DFT results

α-cesium hydrogen fluoride by r²SCAN shifted to the HSE06 gap -> refractive index at 589 nm (across c) 1.46, refractive index at 589 nm (along c) 1.45
NaTlP2O7 in P-1 by r²SCAN shifted to the HSE06 gap -> refractive index at 589 nm (at 41° from c) 1.73, refractive index at 589 nm (at 22° from a) 1.77, refractive index at 589 nm (at 14° from b) 1.79